Simulation summary

formula	space group	functional	lightness (L*)	a*	CIE b*	CIE 1976 a,b chroma
Au8In2Al3	Cmmm	r2SCAN	91	0.00	1	1